With DFT-PBEsol, we obtain for NpB2Ge in R-3m a unit-cell volume (hexagonal axes, Z = 9) of 550.8 Å³.